Eu2Ge (Pnma, orthorhombic) / DFT (r2SCAN) / energy above hull: 0.0 meV/atom / cohesive energy: 3.44 eV/atom / states at Fermi level: 0.22 per eV per atom / unenhanced Sommerfeld coefficient: 1.53 mJ/(mol K²) / density: 6.99 g/cm³